1. AgTi<sub>2</sub>Hf in P4/mmm: r2SCAN meta-GGA theoretical SOC-corrected band gap 0.00 eV
2. Sn<sub>2</sub>La<sub>4</sub>C in I4/mmm: r2SCAN meta-GGA C<sub>11</sub> 110 GPa, C<sub>12</sub> 19.4 GPa, C<sub>13</sub> 33.3 GPa, C<sub>33</sub> 106 GPa, C<sub>44</sub> 23.5 GPa, C<sub>66</sub> 33.0 GPa
3. Li<sub>15</sub>N<sub>8</sub>H<sub>9</sub> in Pc: r2SCAN meta-GGA conduction-band density-of-states effective mass 0.60 m_e, effective DOS N<sub>c</sub> (T = 300 K) 1.2e+19 cm^-3, energy separation between the two lowest conduction bands 0.63 eV, hole eff. mass 4.9 m_e, valence band DOS mass 4.1 m_e, valence-band effective DOS at 300 K 2.1e+20 cm^-3
4. Zn<sub>2</sub>MgS<sub>3</sub> in Cmc2<sub>1</sub>: r2SCAN meta-GGA Zn 3d electron count per atom (filled states) 10, normalized first moment of the occupied Zn 3d projected density of states about the VBM -5.81 eV, S 3p electron count per atom (filled states) 5.3, normalized first moment of the occupied S 3p projected density of states about the VBM -2.13 eV
5. InBr<sub>3</sub> in C2/m: BEEF-vdW, with its ensemble's spread formation energy per atom -0.85 eV per atom [measured: formation enthalpy = -411.1 kJ/mol (298 K)]
6. V2MnCo3Ga2 in Pn-3m: r2SCAN meta-GGA unscreened Drude plasma energy 2.05 eV, position of the lowest plasmon resonance 16.88 eV, solar absorptivity of the opaque material 45 %, light transmittance τ<sub>v</sub> of a 10 nm layer 11 %, interband ε<sub>2</sub> averaged over 800–2500 nm 29
7. amorphous silicon aluminum phosphorus oxide (Si<sub>0.45</sub>Al<sub>0.32</sub>P<sub>0.23</sub>O<sub>1.955</sub>): r2SCAN+rVV10 (remark: a learned potential made the glass) high-frequency dielectric constant 2.23, zero-frequency dielectric constant 4.36
8. Sc<sub>2</sub>GeO<sub>5</sub> in C2/c: r2SCAN meta-GGA pressure shift rate of the highest-frequency vibrational mode 5.8 cm-1/GPa, mode Grüneisen parameter γ of the highest optical phonon 1.04, minimum Grüneisen coefficient of vibrational modes with wavenumbers of at least 50 cm-1 -1.4, elastic bulk modulus 153 GPa
9. CuSr<sub>2</sub>O<sub>4</sub> in I4/mmm: r2SCAN meta-GGA unscreened Drude plasma energy 3.34 eV, minimum principal-axis bare plasma energy ħω_p,min 0.62 eV, position of the lowest plasmon resonance 3.58 eV, width of the transparent window on the high-energy side of the plasmon 2.97 eV, solar absorptivity of the opaque material 55 %, light transmittance τ<sub>v</sub> of a 10 nm layer 59 %
10. MnMg<sub>3</sub>K<sub>4</sub>F<sub>12</sub> in Im-3m: r2SCAN+U shifted to the HSE06 gap lowest photon energy with direct absorption coefficient α<sub>dir</sub> ≥ 10 μm⁻¹ 9.52 eV, direct absorption coefficient at 589 nm 0.00 per μm, theoretical maximum power conversion efficiency of a 0.5 μm thick solar cell from direct absorption 0.0 %
11. K2Na2TiTe4 in C222, +1% biaxial strain in the (100) plane: HSE06 hybrid DFT largest Na–ligand distance in the first coordination shell 3.064 Å, relative change in the (100) interplanar spacing -0.431 %
12. LiC<sub>2</sub>O<sub>2</sub> in C2/m, H interstitial: DD-RSH-CAM E(+/-) - E<sub>VBM</sub> 3.11 eV, E<sub>CBM</sub> - E(+/-) 2.44 eV
13. W<sub>4</sub>TaSi<sub>10</sub> in I4/mmm: r2SCAN meta-GGA unscreened Drude plasma energy 3.13 eV, minimum principal-axis bare plasma energy ħω_p,min 2.31 eV, solar absorptivity of the opaque material 55 %, light transmittance τ<sub>v</sub> of a 10 nm layer 23 %, width of the hyperbolic frequency range 0.00 eV, interband ε<sub>2</sub> averaged over 800–2500 nm 9.3
14. Al<sub>4</sub>ScY in F-43m: r2SCAN meta-GGA plasma energy 3.85 eV, RMS Fermi velocity 4.36 ×10⁵ m/s, product of resistivity and mean free path 15.7 ×10⁻¹⁶ Ω m²
15. hexagonal Nb<sub>3</sub>Se<sub>4</sub>(10-10)/B2 TbZn(110) stack: r2SCAN+rVV10 ideal work of separation 2.04 J/m², shortest distance across the interface 2.84 Å, contact potential difference Φ(film) − Φ(substrate) 1.28 eV
16. U<sub>2</sub>K<sub>3</sub>CsTe<sub>6</sub> in C2/m: r2SCAN+rVV10 U spin moment magnitude (with SOC) 2.09 μ_B, net spin magnetic moment including spin–orbit interaction 3.83 μB per formula unit
17. InPt<sub>2</sub>La<sub>2</sub> in Cmmm: r2SCAN meta-GGA shear modulus μ 28.7 GPa, Young's modulus E 77.0 GPa, Poisson's ratio ν 0.34, theoretical density 10.2 g/cc, modulus of hydrostatic compression 79.8 GPa, universal anisotropy factor A<sub>U</sub> 0.76
18. ZnCu<sub>4</sub>Ti<sub>3</sub> in P4/mmm: r2SCAN meta-GGA shear modulus μ 49.6 GPa, Young's modulus E 133 GPa, Poisson's ratio ν 0.34, theoretical density 6.97 g/cc, modulus of hydrostatic compression 138 GPa, universal anisotropy factor A<sub>U</sub> 2.3
19. Fe2NiIr3 in Cmmm: r2SCAN meta-GGA theoretical band gap 0.00 eV
20. C<sub>14</sub>H<sub>12</sub>O<sub>8</sub>S<sub>4</sub> in P-1: HSE06+D3 theoretical band gap 1.74 eV
21. Pt<sub>6</sub>WLi in P4/mmm: r2SCAN meta-GGA density of states at the Fermi energy 0.52 per eV per atom
22. SnInTe<sub>3</sub> in C2/m: r2SCAN+rVV10 (ρλ)_max (worst transport axis) 130 ×10⁻¹⁶ Ω m²
23. Mg3HfZr2N6 in C2/m: r2SCAN meta-GGA formation energy per atom -1.62 eV per atom
24. AgK<sub>2</sub>GeBr<sub>5</sub> in Cmc2<sub>1</sub>: HSE06 hybrid DFT theoretical smallest direct band-gap energy E<sub>g</sub>,dir 2.95 eV, theoretical SOC-corrected band gap 2.92 eV
25. largely disordered Pb<sub>3</sub>Mo gate on a-HfO<sub>2</sub>, with 4.5 O/nm² at the interface: r2SCAN with HSE06 band edges (remark: a learned potential made the glass; doubtful) p-type SBH 3.412 eV
26. SrNiO3 in Pm-3m: r2SCAN meta-GGA Curie point temperature 683 K, magnetic transition temperature (MFA) 933 K, Curie–Weiss temperature 933 K, width of the magnon spectrum 1300 meV
27. D03 LaMg<sub>3</sub>(110)/cubic BaF<sub>2</sub>(110) stack: r2SCAN+rVV10 (remark: this method failed a lab check: work of separation) ideal work of separation 0.582 J/m²
28. MgCdTe2 in I-42d: r2SCAN and r2SCAN+rVV10 (remark: signs depend on the cell's orientation) Pockels coefficient r<sub>63</sub> -3.88 pm/V, Pockels coefficient r<sub>41</sub> -3.58 pm/V
29. AuPd<sub>3</sub>Ca<sub>3</sub> in Cmcm: r2SCAN meta-GGA unscreened Drude plasma energy 3.41 eV, minimum principal-axis bare plasma energy ħω_p,min 3.27 eV, position of the lowest plasmon resonance 9.04 eV, LSPR quality factor −ε′/ε″ (λ = 633 nm) 0.30, solar absorptivity of the opaque material 43 %, light transmittance τ<sub>v</sub> of a 10 nm layer 39 %
30. largely disordered Ba gate on a-HfSiO<sub>4</sub>, with 7 O/nm² at the interface: r2SCAN with HSE06 band edges (remark: a learned potential made the glass; doubtful) p-type SBH 5.184 eV
31. TiTaGe in P-62m: MACE-MPA-0 (machine-learned potential) Hill-averaged shear modulus G<sub>H</sub> 97.23 GPa, Young's modulus E in the Hill approximation 250.2 GPa, elastic constant C<sub>11</sub> 314.9 GPa, elastic constant C<sub>12</sub> 140.2 GPa, elastic constant C<sub>13</sub> 144.2 GPa, elastic constant C<sub>33</sub> 274.4 GPa
32. MoTl<sub>2</sub>NaF<sub>6</sub> in Fm-3m: r2SCAN+U and HSE06 total (electronic + ionic) dielectric constant 26.5